Calculated properties

Within HSE06 + SOC, In0.6875Ga0.3125As/InAs0.3125P0.6875 grown on AlAs0.5Sb0.5(001) is found to have an electron barrier from the first layer into the second of 0.269 eV, a hole barrier from the first layer into the second of 0.277 eV, a computed first layer's gap of 0.468 eV and a computed second layer's gap of 1.014 eV.